Co7Pt3 (space group C2/m) by r2SCAN -> electronic DOS at the Fermi energy 0.70 per eV per atom